{"formula": "Lu6TaO12", "sg": "R-3", "xc": "MACE-MPA-0 (machine-learned potential)", "c44 [GPa]": 68.62, "highest Gamma-point phonon wavenumber of the calculated cell [1/cm]": 729.5, "Voigt-Reuss-Hill Poisson ratio ν_VRH": 0.306, "speed of sound (longitudinal, polycrystalline) [km s⁻¹]": 5.068, "polycrystalline transverse sound velocity [km s⁻¹]": 2.680, "Debye temperature from elastic constants [K]": 380.6}
{"formula": "CoCaAgH6", "sg": "F-43m", "xc": "PBEsol", "c44 [GPa]": 39.76, "Voigt-Reuss-Hill Poisson ratio ν_VRH": 0.268, "speed of sound (longitudinal, polycrystalline) [km s⁻¹]": 5.044, "polycrystalline transverse sound velocity [km s⁻¹]": 2.841, "Debye temperature from elastic constants [K]": 464.9}